r2SCAN run on MgZr4C3 [R-3m] finished: theoretical band gap Eg = 0.00 eV